First-principles data

Task: estimate the r2SCAN meta-GGA result for Ba2InAl4Ge3 [#115].
Answer: g(E_F) 0.34 per eV per atom

Q: What does r2SCAN meta-GGA give for RhSe [R3m]?
A: The g(E_F) is 0.47 per eV per atom.